According to r2SCAN, orthorhombic AuSi in Imma has a volume of 26.9 A^3/atom.
At the HSE06 level, monoclinic ordered In0.75Al0.25N in Cm shows a volume of 14.1 A^3/atom.
According to PET-OMat-S (machine-learned potential), monoclinic Li2CdI4 in C2/m has a volume of 35.7 A^3/atom.
According to r2SCAN, orthorhombic In5NP4 in Imm2 has a volume of 23.4 A^3/atom.